First-principles data

BiYOS$_2$ (Ima2, no. 46) | r²SCAN | average distance from Y to its 2 nearest neighbors: 2.247 Å